Calculated properties

Q: What does r2SCAN+U give for Sn3MoF9 (Cc)?
A: The shear modulus G is 8.7 GPa, the Young's modulus E is 21.7 GPa, the ν is 0.25, the ρ_calc is 4.00 g/cm³, the modulus of hydrostatic compression is 13.0 GPa and the A^U is 2.5.